Compound & Method & off-diagonal share of the lattice thermal conductivity at 300 K from r2SCAN Boltzmann transport [%] & Ratio of maximum to minimum directional lattice thermal conductivity at 300 K from the Boltzmann transport equation with the r2SCAN functional & Smallest principal value of the lattice thermal conductivity tensor at 300 K from the Boltzmann transport equation with r²SCAN [W/mK] & Average frequency-normalised phonon linewidth at 300 K (Boltzmann transport, r2SCAN) [%] & Lattice thermal conductivity (κxx + κyy + κzz)/3 at 300 K (r2SCAN, BTE) [W/mK] & r2SCAN orientationally averaged lattice thermal conductivity κ_lat for 50 nm grains at 300 K [W/mK] \\
\hline
2H delafossite silver aluminium oxide & Boltzmann equation in r2SCAN & 0.49 & 1.16 & 38.79 & 0.84 & 42.87 & 21.5 \\